Calculations on P63/mmc InGaO3(0001) on Pnnm FeP2(001) with r2SCAN+rVV10 yield a work of separation (WoS) of 1.51 J m⁻², a shortest nearest-neighbor distance across the interface of 1.58 angstrom and an interface dipole of -0.0823 eV.
With r²SCAN, we obtain for Ac2CuGaO6 (P4/mmm) a minimum Cu–O interatomic distance of 1.95 angstrom, a minimum Ga–O interatomic distance of 1.97 angstrom and a minimum Ac–O interatomic distance of 2.75 angstrom.
Calculations on MoO₅S (P1̄) (at T = 300 K) with r2SCAN+U yield a force from third-order IFCs as % of that from second-order IFCs at classical thermal displacements of 14.
Calculations on the 99Ru Mössbauer spectrum of GdRu4Sn6 (I-42m) with r²SCAN yield an isomer shift (IS) at the Ru site relative to Ru metal of -0.50 mm/s, a quadrupole coupling eQV_zz at the Ru site of 0.42 mm/s, an EFG V_zz (Ru) of 5.38 ×10²¹ V/m² and an electric field gradient asymmetry η at the ruthenium nucleus of 0.18.
Calculations on Cs₃F₈NaZn₂ (P3̄m1) with HSE yield a theoretical E_g of 7.36 eV.
Calculations on ErHSe (P6̄m2) with r²SCAN yield an EFG V_zz (H) of -0.50 ×10²¹ V/m², an electric field gradient asymmetry η at the hydrogen nucleus of 0.00, a magnitude of e²qQ/h at the H site of 0.035 MHz, a max. NQR freq. (H) of 0.026 MHz, an EFG V_zz (Se) of 4.86 ×10²¹ V/m² and an electric field gradient asymmetry η at the selenium nucleus of 0.00.
Calculations on Bi₂InPd₃ (Cmcm) with r²SCAN yield a Fermi-level DOS projected onto Pd 4d orbitals (per eV per Pd atom) of 0.31, a Fermi-level DOS projected onto In 5s orbitals (per eV per In atom) of 0.11, a Fermi-level DOS projected onto In 5p orbitals (per eV per In atom) of 0.42, a Fermi-level DOS projected onto Bi 6s orbitals (per eV per Bi atom) of 0.064 and a Fermi-level DOS projected onto Bi 6p orbitals (per eV per Bi atom) of 0.50.
Calculations on τ-H₂O₈P₂Zr with HSE yield a theoretical E_g of 6.42 eV.
With r2SCAN + spin-orbit coupling, we obtain for KGaGeSe3 (Cmcm) a valence-band spin-splitting energy of 0.00 meV, a valence-band spin-splitting constant of 0.00 eV Å, an energy separation of the spin-split conduction bands of 0.00 meV and a spin-splitting strength α in the conduction band of 0.00 eV Å.
With r²SCAN, we obtain for As₂Ge₂Ti₅ (Cmce) an elastic tensor component C44 of 65.6 GPa, an elastic tensor component C55 of 86.4 GPa and an elastic tensor component C66 of 20.6 GPa.
With GGA-PBEsol, we obtain for C₄Si₃Ti (Pmm2) (+1% isotropic strain within the (001) plane) an atomic volume of 11.1 Å3/atom.
Calculations on Cs2ZrBr5Cl (I4mm) with r2SCAN+rVV10 shifted to the HSE06 gap yield an ordinary-ray index of refraction at a wavelength of 589 nm of 1.96 and a refractive index n in the crystallographic c direction at λ = 589 nm of 1.93.
With r2SCAN+rVV10 with HSE06 band edges, we obtain for interstitial S in CdS (P63mc) (in the growth that favours it most) a defect formation energy at mid-gap of 1.51 eV.
Calculations on CaLi₄P₂ (R3̄m) with GGA-PBEsol yield a theoretical direct gap E_g,dir of 2.015 eV.
Calculations on Ag3Cu3P2S8 (P1) with r2SCAN + spin-orbit coupling yield an intrinsic S at T = 900 K (DOS scattering model) of -797 μV/K.
With r²SCAN, we obtain for Ge₃La₂Pd₄Sb (P4̄m2) an elastic tensor component C11 of 148 GPa, an elastic tensor component C12 of 75.2 GPa, an elastic tensor component C13 of 100 GPa, an elastic tensor component C33 of 146 GPa, an elastic tensor component C44 of 30.7 GPa and an elastic tensor component C66 of 30.4 GPa.
With r²SCAN, we obtain for Hf6CrTe2 (P-62m) an EFG V_zz (Cr) of 2.79 ×10²¹ V/m², an electric field gradient asymmetry η at the chromium nucleus of 0.04, a magnitude of e²qQ/h at the Cr site of 10.1 MHz, a max. NQR freq. (Cr) of 5.06 MHz, an EFG V_zz (Te) of -8.09 ×10²¹ V/m² and an electric field gradient asymmetry η at the tellurium nucleus of 0.05.
With GGA-PBEsol, we obtain for CSiTiW (R3m) a N(E) within ~0.2 eV of E_F of 0.757 states/eV per atom and an average Fermi velocity of 3.891 10⁵ m/s.
Calculations on Ge₂Ni₂PdRh (P4mm) with r²SCAN yield a shear modulus of elasticity of 62.5 GPa, a Young's modulus of 169 GPa, a Poisson's ratio ν of 0.36, a theoretical density of 9.92 g/cm³, a bulk modulus −V(∂P/∂V) of 195 GPa and a universal anisotropic index of 0.93.
Calculations on GeLi₈O₆ (P6₃cm) with r²SCAN yield an E_form of -2.08 eV/atom.
Calculations on Si₂Ti₂W (P4/mbm) with r²SCAN yield an EFG V_zz (Si) of -1.80 ×10²¹ V/m² and an electric field gradient asymmetry η at the silicon nucleus of 0.67.
With r2SCAN+rVV10, we obtain for PbRh₂Sn₃ (Fmm2) an E_form of -0.32 eV/atom.
Calculations on Be₂N₂Sr (I4/mcm) with r²SCAN yield a theoretical E_g of 2.34 eV.
With r2SCAN+rVV10, we obtain for Br₆K₃Rb₂Tl (C2/m) an EFG V_zz (Rb) of -0.73 ×10²¹ V/m², an electric field gradient asymmetry η at the rubidium nucleus of 0.38, a magnitude of e²qQ/h at the Rb site of 2.34 MHz, a max. NQR freq. (Rb) of 1.20 MHz, an EFG V_zz (Tl) of -1.39 ×10²¹ V/m² and an electric field gradient asymmetry η at the thallium nucleus of 0.24.